Within PET-OMat-S (machine-learned potential), Zr2TiN3 (zirconium titanium nitride) (P2/m) is found to have a unit cell volume (12 atoms) of 136.5 Å³.
Cu6Mg3As4S12 (R3) was studied in HSE06, where its unit cell volume (hexagonal axes) equals 1514 Å³ and its number of atoms in the cell equals 75.
the Zr-Rh-Pd-Al compound Zr3Rh2PdAl3 (P-62m) was studied in MACE-MPA-0 (machine-learned potential), where its volume of the unit cell equals 156.5 Å³ and its number of atoms in the cell equals 9.
Within CAM-B3LYP, HgTiO3 (R-3) is found to have a volume of the conventional unit cell (hexagonal axes) of 370.2 Å³, a number of formula units Z of 6 and a volume per atom of 12.34 Å³.